Simulation summary

ordered Ge0.125Si0.875 (No. 215)
functional: G0W0 from r²SCAN
computed band gap by G0W0 to which the spectrum is moved: 1.12 eV
computed band gap by G0W0: 1.12 eV